Calculated properties

r2SCAN run on CaLa2Pd [Pnma, #62] finished: ΔE_hull = 27 meV atom⁻¹, atomization energy per atom = 3.93 eV per atom, density of states at the Fermi level = 0.73 per eV per atom, bare Sommerfeld coefficient = 6.88 mJ/(mol K²), ρ_calc = 5.41 g/cm3